LuTaO4 (I41/a), Cl on O's site by r2SCAN with HSE06 band edges (remark: further charges may be stable) → zero phonon line (hole capture at charge 0) 4.38 eV, relaxation energy (hole capture at charge 0) 0.95 eV, mean phonon energy (hole capture at charge 0) 74 meV, classical barrier to nonradiative capture (hole capture at charge 0) 3.09 eV, emission peak if radiative (hole capture at charge 0) 3.43 eV, emission width at 300 K (hole capture at charge 0) 0.66 eV
NbNpTlO6 (No. 163) by r2SCAN+U → mean Bader charge (Tl) 0.88 e, mean Bader charge (Np) 2.82 e, mean Bader charge (Nb) 2.81 e, mean Bader charge (O) -1.09 e
Rb2U3O20I4 (No. 2) by r²SCAN → elastic constant (C44) 17.1 GPa, elastic constant (C55) 19.4 GPa, elastic constant (C66) 15.1 GPa, elastic constant (C14) -4.5 GPa, elastic constant (C15) -6.0 GPa, elastic constant (C16) 4.6 GPa
Ga2InSe4 (No. 6) by r2SCAN+D3(BJ) → density of states within about 0.4 eV of the Fermi level 0.164 states/eV per atom
NaMn(SeO4)2 (C2/m) by r²SCAN → mean electron effective mass 9.90 electron masses
Li4PaS5 (I4/m) by HSE → sizes of the largest moments within atomic spheres (S) 0.19 μB
Ti3In2S8 (No. 12) by r²SCAN → mean Bader charge (In) 1.35 e, mean Bader charge (Ti) 1.81 e, mean Bader charge (S) -1.02 e
InNi2Co2Sb(11-20) surface (No. 187), 4.2 Å film by r²SCAN (remark: not the ground state) → density of states within about 0.2 eV of the Fermi level 0.616 states/eV per atom, spin polarisation near the Fermi level -28.74 %, largest spin moment on one atom 1.977 μB
Ir2InO6 (No. 11) by r²SCAN → electrons per atom (filled shells, In 5s) 0.5, band centre from the valence band top (filled shells, In 5s) -6.59 eV, electrons per atom (filled shells, In 5p) 0.6, band centre from the valence band top (filled shells, In 5p) -5.46 eV, electrons per atom (filled shells, Ir 5d) 6.5, band centre from the valence band top (filled shells, Ir 5d) -4.24 eV
HfTe2 (No. 166) by r2SCAN+rVV10 → resistivity times mean free path along worst axis 386 ×10⁻¹⁶ Ω m²
Nb2CoAl4 (Cm), no spin by HSEsol (remark: doubtful: it includes the strain energy of another functional's geometry) → energy relative to the ferromagnetic start 862.1 meV per Co atom
PuZn2Br8 (No. 12) by r2SCAN+rVV10 → mean electron effective mass 15.00 electron masses
TlNa3O2 (No. 62) by r²SCAN → strongest infrared line 284 cm-1, strongest infrared line's intensity 688 km/mol, total infrared intensity 2865 km/mol, highest polar longitudinal frequency 482 cm-1
chalcopyrite CuBSe2 by r²SCAN → band edge's slope at 300 K (conduction edge at a fixed lattice) -0.22 meV/K, band edge's zero point shift (conduction edge at a fixed lattice) -67 meV, band edge's shift at 300 K (conduction edge at a fixed lattice) -109 meV
ZnLaSi (No. 119) by r²SCAN → field gradient Vzz (Zn) 4.58 ×10²¹ V/m², field gradient's asymmetry (Zn) 0.40, quadrupole coupling size (Zn) 13.5 MHz, highest NQR line (Zn) 3.93 MHz, field gradient Vzz (Si) -2.39 ×10²¹ V/m², field gradient's asymmetry (Si) 0.58
In2GaAsBi2 (No. 119), on the lattice of In2GaAsSb2 by r2SCAN+SOC → density of states within about 0.2 eV of the Fermi level 0.058 states/eV per atom